{"compound": "orthorhombic LiGaS2", "system": "n-type carriers", "method": "HSE06 with spin–orbit coupling", "S at carrier concentration 1e+18 cm⁻³ and T = 600 K [μV K⁻¹]": -503, "S at carrier concentration 1e+19 cm⁻³ and T = 600 K [μV K⁻¹]": -314, "S at carrier concentration 1e+20 cm⁻³ and T = 600 K [μV K⁻¹]": -181, "S at carrier concentration 1e+21 cm⁻³ and T = 600 K [μV K⁻¹]": -111}
{"compound": "kesterite Ag2ZnGeS4", "space_group": "I-4", "system": "holes", "method": "HSE06 with spin–orbit coupling", "S at carrier concentration 1e+18 cm⁻³ and T = 600 K [μV K⁻¹]": 722, "S at carrier concentration 1e+19 cm⁻³ and T = 600 K [μV K⁻¹]": 524, "S at carrier concentration 1e+20 cm⁻³ and T = 600 K [μV K⁻¹]": 331, "S at carrier concentration 1e+21 cm⁻³ and T = 600 K [μV K⁻¹]": 159}
{"compound": "K2SnO2", "space_group": "P2_12_12_1, #19", "system": "n-type carriers", "method": "HSE06 with spin–orbit coupling", "S at carrier concentration 1e+18 cm⁻³ and T = 600 K [μV K⁻¹]": -703, "S at carrier concentration 1e+19 cm⁻³ and T = 600 K [μV K⁻¹]": -505, "S at carrier concentration 1e+20 cm⁻³ and T = 600 K [μV K⁻¹]": -311, "S at carrier concentration 1e+21 cm⁻³ and T = 600 K [μV K⁻¹]": -132}
{"compound": "CaCuBi", "space_group": "P6_3/mmc, #194", "system": "n-type carriers", "method": "r2SCAN with spin–orbit coupling", "remark": "The undoped crystal's own electrons and holes change the coefficient by 10 μV/K or more up to 10²⁰ per cm³ at 300 K, up to 10²¹ at 600 K and up to 10²¹ at 900 K, and the second set's often at heavier doping and lower temperature too. Those values hang on the overlap, and on giving electrons and holes the same relaxation time. r2SCAN can close a real gap", "S at carrier concentration 1e+18 cm⁻³ and T = 600 K [μV K⁻¹]": -51, "S at carrier concentration 1e+19 cm⁻³ and T = 600 K [μV K⁻¹]": -54, "S at carrier concentration 1e+20 cm⁻³ and T = 600 K [μV K⁻¹]": -71, "S at carrier concentration 1e+21 cm⁻³ and T = 600 K [μV K⁻¹]": -83}
{"compound": "Ba2ZnBi2", "space_group": "Ibam, #72", "system": "hole transport", "method": "HSE06 with spin–orbit coupling", "S at carrier concentration 1e+18 cm⁻³ and T = 600 K [μV K⁻¹]": 27, "S at carrier concentration 1e+19 cm⁻³ and T = 600 K [μV K⁻¹]": 34, "S at carrier concentration 1e+20 cm⁻³ and T = 600 K [μV K⁻¹]": 76, "S at carrier concentration 1e+21 cm⁻³ and T = 600 K [μV K⁻¹]": 35}
{"compound": "hieratite (K2SiF6)", "system": "n-type carriers", "method": "r2SCAN with spin–orbit coupling", "S at carrier concentration 1e+18 cm⁻³ and T = 600 K [μV K⁻¹]": -510, "S at carrier concentration 1e+19 cm⁻³ and T = 600 K [μV K⁻¹]": -314, "S at carrier concentration 1e+20 cm⁻³ and T = 600 K [μV K⁻¹]": -136}
{"compound": "Sb2S3", "space_group": "P-1, #2", "system": "n-type carriers", "method": "HSE06 with spin–orbit coupling", "S at carrier concentration 1e+18 cm⁻³ and T = 600 K [μV K⁻¹]": -559, "S at carrier concentration 1e+19 cm⁻³ and T = 600 K [μV K⁻¹]": -362, "S at carrier concentration 1e+20 cm⁻³ and T = 600 K [μV K⁻¹]": -181, "S at carrier concentration 1e+21 cm⁻³ and T = 600 K [μV K⁻¹]": -60}
{"compound": "AgCuIn2Te4", "space_group": "I-4", "system": "holes", "method": "r2SCAN with spin–orbit coupling", "remark": "The undoped crystal's own electrons and holes change the coefficient by 10 μV/K or more up to 10¹⁸ per cm³ at 600 K and up to 10¹⁹ at 900 K, and the second set's often at heavier doping and lower temperature too. Those values, of which some even have their sign reversed, hang on the gap, and on giving electrons and holes the same relaxation time. r2SCAN usually makes a gap too narrow. HSE06 gives these bands a gap of 0.75 eV", "S at carrier concentration 1e+18 cm⁻³ and T = 600 K [μV K⁻¹]": 124, "S at carrier concentration 1e+19 cm⁻³ and T = 600 K [μV K⁻¹]": 343, "S at carrier concentration 1e+20 cm⁻³ and T = 600 K [μV K⁻¹]": 173, "S at carrier concentration 1e+21 cm⁻³ and T = 600 K [μV K⁻¹]": 66}
{"compound": "CoSc7Br12", "space_group": "R-3, #148", "system": "n-type carriers", "method": "HSE06 with spin–orbit coupling", "remark": "The electrons are so heavy that they may hop rather than move in bands, which the calculation assumes", "S at carrier concentration 1e+18 cm⁻³ and T = 600 K [μV K⁻¹]": 248, "S at carrier concentration 1e+19 cm⁻³ and T = 600 K [μV K⁻¹]": -275, "S at carrier concentration 1e+20 cm⁻³ and T = 600 K [μV K⁻¹]": -344, "S at carrier concentration 1e+21 cm⁻³ and T = 600 K [μV K⁻¹]": -144}
{"compound": "tetragonal WO3", "space_group": "P4/ncc, #130", "system": "n-type carriers", "method": "r2SCAN with spin–orbit coupling", "S at carrier concentration 1e+18 cm⁻³ and T = 600 K [μV K⁻¹]": -578, "S at carrier concentration 1e+19 cm⁻³ and T = 600 K [μV K⁻¹]": -379, "S at carrier concentration 1e+20 cm⁻³ and T = 600 K [μV K⁻¹]": -182, "S at carrier concentration 1e+21 cm⁻³ and T = 600 K [μV K⁻¹]": -33}
{"compound": "BaZnCl4", "space_group": "Pbcn, #60", "system": "n-type carriers", "method": "HSE06 with spin–orbit coupling", "S at carrier concentration 1e+18 cm⁻³ and T = 600 K [μV K⁻¹]": -486, "S at carrier concentration 1e+19 cm⁻³ and T = 600 K [μV K⁻¹]": -291, "S at carrier concentration 1e+20 cm⁻³ and T = 600 K [μV K⁻¹]": -123, "S at carrier concentration 1e+21 cm⁻³ and T = 600 K [μV K⁻¹]": -60}
{"compound": "Ba2AuInO4", "space_group": "P4/mmm, #123", "system": "n-type carriers", "method": "r2SCAN with spin–orbit coupling", "S at carrier concentration 1e+18 cm⁻³ and T = 600 K [μV K⁻¹]": -659, "S at carrier concentration 1e+19 cm⁻³ and T = 600 K [μV K⁻¹]": -461, "S at carrier concentration 1e+20 cm⁻³ and T = 600 K [μV K⁻¹]": -267, "S at carrier concentration 1e+21 cm⁻³ and T = 600 K [μV K⁻¹]": -95}
{"compound": "CaCdPb", "space_group": "P-62m, #189", "system": "n-type carriers", "method": "HSE06 with spin–orbit coupling", "S at carrier concentration 1e+18 cm⁻³ and T = 600 K [μV K⁻¹]": -48, "S at carrier concentration 1e+19 cm⁻³ and T = 600 K [μV K⁻¹]": -48, "S at carrier concentration 1e+20 cm⁻³ and T = 600 K [μV K⁻¹]": -46, "S at carrier concentration 1e+21 cm⁻³ and T = 600 K [μV K⁻¹]": -23}
{"compound": "orpiment (As2S3)", "system": "n-type carriers", "method": "HSE06 with spin–orbit coupling", "S at carrier concentration 1e+18 cm⁻³ and T = 600 K [μV K⁻¹]": -710, "S at carrier concentration 1e+19 cm⁻³ and T = 600 K [μV K⁻¹]": -512, "S at carrier concentration 1e+20 cm⁻³ and T = 600 K [μV K⁻¹]": -314, "S at carrier concentration 1e+21 cm⁻³ and T = 600 K [μV K⁻¹]": -123}
{"compound": "YSb3S6", "space_group": "P2_1/m, #11", "system": "hole transport", "method": "r2SCAN with spin–orbit coupling", "remark": "The undoped crystal's own electrons and holes change the coefficient by 10 μV/K or more up to 10¹⁸ per cm³ at 900 K, and the second set's often at heavier doping and lower temperature too. Those values hang on the gap, and on giving electrons and holes the same relaxation time. r2SCAN usually makes a gap too narrow. HSE06 gives these bands a gap of 1.49 eV", "S at carrier concentration 1e+18 cm⁻³ and T = 600 K [μV K⁻¹]": 608, "S at carrier concentration 1e+19 cm⁻³ and T = 600 K [μV K⁻¹]": 410, "S at carrier concentration 1e+20 cm⁻³ and T = 600 K [μV K⁻¹]": 213, "S at carrier concentration 1e+21 cm⁻³ and T = 600 K [μV K⁻¹]": 37}
{"compound": "Ba3Ca2Si2N6", "space_group": "C2/c, #15", "system": "n-type carriers", "method": "r2SCAN with spin–orbit coupling", "S at carrier concentration 1e+18 cm⁻³ and T = 600 K [μV K⁻¹]": -521, "S at carrier concentration 1e+19 cm⁻³ and T = 600 K [μV K⁻¹]": -325, "S at carrier concentration 1e+20 cm⁻³ and T = 600 K [μV K⁻¹]": -145}
{"compound": "Zr2FePdBi2", "space_group": "I-42d", "system": "electrons", "method": "HSE06 with spin–orbit coupling", "S at carrier concentration 1e+18 cm⁻³ and T = 600 K [μV K⁻¹]": -629, "S at carrier concentration 1e+19 cm⁻³ and T = 600 K [μV K⁻¹]": -432, "S at carrier concentration 1e+20 cm⁻³ and T = 600 K [μV K⁻¹]": -244, "S at carrier concentration 1e+21 cm⁻³ and T = 600 K [μV K⁻¹]": -107}
{"compound": "Y2MgZrO6", "space_group": "P21/c", "system": "holes", "method": "r2SCAN with spin–orbit coupling", "S at carrier concentration 1e+18 cm⁻³ and T = 600 K [μV K⁻¹]": 778, "S at carrier concentration 1e+19 cm⁻³ and T = 600 K [μV K⁻¹]": 580, "S at carrier concentration 1e+20 cm⁻³ and T = 600 K [μV K⁻¹]": 383, "S at carrier concentration 1e+21 cm⁻³ and T = 600 K [μV K⁻¹]": 197}
{"compound": "Sr2YTaO6", "space_group": "P21/c", "system": "electrons", "method": "r2SCAN with spin–orbit coupling", "S at carrier concentration 1e+18 cm⁻³ and T = 600 K [μV K⁻¹]": -647, "S at carrier concentration 1e+19 cm⁻³ and T = 600 K [μV K⁻¹]": -451, "S at carrier concentration 1e+20 cm⁻³ and T = 600 K [μV K⁻¹]": -271, "S at carrier concentration 1e+21 cm⁻³ and T = 600 K [μV K⁻¹]": -135}
{"compound": "Sb4Te3", "space_group": "R-3m, #166", "system": "hole transport", "method": "HSE06 with spin–orbit coupling", "S at carrier concentration 1e+19 cm⁻³ and T = 600 K [μV K⁻¹]": 57, "S at carrier concentration 1e+20 cm⁻³ and T = 600 K [μV K⁻¹]": 58}
{"compound": "half-Heusler LuNiBi", "space_group": "F-43m", "system": "electrons", "method": "HSE06 with spin–orbit coupling", "S at carrier concentration 1e+18 cm⁻³ and T = 600 K [μV K⁻¹]": -23, "S at carrier concentration 1e+19 cm⁻³ and T = 600 K [μV K⁻¹]": -62, "S at carrier concentration 1e+20 cm⁻³ and T = 600 K [μV K⁻¹]": -206, "S at carrier concentration 1e+21 cm⁻³ and T = 600 K [μV K⁻¹]": -84}
{"compound": "Ag2HgGeTe2Se2", "space_group": "C2, #5", "system": "n-type carriers", "method": "HSE06 with spin–orbit coupling", "S at carrier concentration 1e+18 cm⁻³ and T = 600 K [μV K⁻¹]": -292, "S at carrier concentration 1e+19 cm⁻³ and T = 600 K [μV K⁻¹]": -134, "S at carrier concentration 1e+20 cm⁻³ and T = 600 K [μV K⁻¹]": -94}
{"compound": "Mg2AuAlSe4", "space_group": "I-42m, #121", "system": "n-type carriers", "method": "r2SCAN with spin–orbit coupling", "S at carrier concentration 1e+18 cm⁻³ and T = 600 K [μV K⁻¹]": -365, "S at carrier concentration 1e+19 cm⁻³ and T = 600 K [μV K⁻¹]": -180, "S at carrier concentration 1e+20 cm⁻³ and T = 600 K [μV K⁻¹]": -57}
{"compound": "Mg2CdZn2Te5", "space_group": "I-4m2, #119", "system": "n-type carriers", "method": "HSE06 with spin–orbit coupling", "S at carrier concentration 1e+18 cm⁻³ and T = 600 K [μV K⁻¹]": -342, "S at carrier concentration 1e+19 cm⁻³ and T = 600 K [μV K⁻¹]": -160, "S at carrier concentration 1e+20 cm⁻³ and T = 600 K [μV K⁻¹]": -54}